DFT results

silver copper fluoride (Ag4Cu3F10) (space group I4/mmm), (102) slab, outermost layer CuF2, subsurface AgF, AgF, CuF2 and AgF / DFT (r2SCAN) / local magnetic moment of the topmost Cu atoms: 0.59 μB
Fe2CuGe2 (space group Pmma), (001) surface, ending in half a plane of Cu over Fe / DFT (r2SCAN) / local magnetic moment of the topmost Fe atoms: 2.84 μB
barium iron sulfide (Ba5Fe4S11) (space group Pmn2_1), (100) slab, outermost layer S, subsurface Ba and BaS / r2SCAN+rVV10 / local magnetic moment of the topmost Fe atoms: 3.39 μB